First-principles data

| Crystal | Space group | Method | B/G | Longitudinal elastic wave velocity (vl) [km s⁻¹] | Transverse elastic wave velocity vt [km s⁻¹] | vm [km s⁻¹] | Debye temperature θD [K] | Minimal lattice thermal conductivity (k_min) [W/m·K] |
|---|---|---|---|---|---|---|---|---|
| TlC3H2S | P-1, no. 2 | r2SCAN | 2.32 | 2.54 | 1.33 | 1.49 | 180 | 0.48 |